Computed values

Calculations on InIBr2 (C2/m) with r2SCAN+rVV10 shifted to the HSE06 gap yield an onset of direct absorption at 1 per μm of 3.39 eV, a calculated onset above band gap of 0.42 eV, an onset of direct absorption at 10 per μm of 3.65 eV, a direct absorption at 589 nm of 0.00 per μm and an efficiency of an ideal solar cell 0.5 μm thick by direct absorption of 1.6 %.